Formula; Space group; Case; Method; Remark; Result
inverse spinel Ni2FeS4; No. 74; -; r2SCAN meta-GGA; -; "⟨q_Bader⟩(Ni) 0.63 e; ⟨q_Bader⟩(Fe) 0.97 e; ⟨q_Bader⟩(S) -0.56 e"
LaAgSn; F-43m; -; DFT (PBEsol); -; ΔEf -0.61 eV/atom
orthorhombic CaVO3; No. 62; -; HSE06, on the structure from r²SCAN+U; -; optical dielectric constant 5.79
In2Se5; No. 9; mobile electrons; r²SCAN + SOC; -; "thermoelectric power (TEP) at 600 K with doping of 1e+18 per cubic centimetre -473 μV/K; thermoelectric power (TEP) at 600 K with doping of 1e+19 per cubic centimetre -280 μV/K; thermoelectric power (TEP) at 600 K with doping of 1e+20 per cubic centimetre -127 μV/K; thermoelectric power (TEP) at 600 K with doping of 1e+21 per cubic centimetre -69 μV/K"
Y3Mg3Co; Fd-3m; -; r2SCAN meta-GGA; -; "imaginary part of the interband dielectric function at 3 eV 8.7; imaginary part of the interband dielectric function at 5 eV 4.1"
Na3YIn2O6; No. 12; -; r2SCAN meta-GGA; -; ΔEf -2.25 eV/atom
TlAg3MnSe4; No. 215; -; r²SCAN+rVV10; -; "Drude plasma energy ħΩ_p 1.92 eV; rms electron group velocity at EF 2.90 ×10⁵ m/s; figure of merit ρ0λ 43.9 ×10⁻¹⁶ Ω m²; current spin polarization 100 %"
SrLaAsS; R3m; -; r²SCAN+rVV10 shifted to the HSE06 gap; -; "static refractive index n(0) 2.76; optical dielectric constant 7.63; refractive index n (λ = 589 nm) 3.21; Δn (long-wavelength limit) 0.114; birefringence value (Δn) at λ = 589 nm 0.067; direct absorption edge (α = 1 μm⁻¹) 1.59 eV"
CuPt-ordered Ga2AsP; -; phosphorus-site oxygen (O_P); r²SCAN with HSE06 band edges; further charges may be stable; "charge-state transition level (−1/+1) referenced to the VBM 0.92 eV; charge-state transition level (−1/+1) under the CBM 0.94 eV"
MgHfTi; No. 129; -; r2SCAN meta-GGA; -; "Hf 5d projected DOS at the Fermi level (states/eV per Hf atom) 0.58; Ti 3d projected DOS at the Fermi level (states/eV per Ti atom) 0.97"
Tl2USe2S2; No. 71; -; r²SCAN+rVV10; -; "EFG Vzz (Tl) -8.17 ×10²¹ V/m²; Tl quadrupolar asymmetry parameter ηQ 0.28; EFG Vzz (Se) -3.23 ×10²¹ V/m²; Se quadrupolar asymmetry parameter ηQ 0.37; EFG Vzz (S) -1.38 ×10²¹ V/m²; S quadrupolar asymmetry parameter ηQ 0.46"
Cs2SrCaCl6; No. 225; -; DFT-LDA; -; calculated minimum direct energy gap 4.745 eV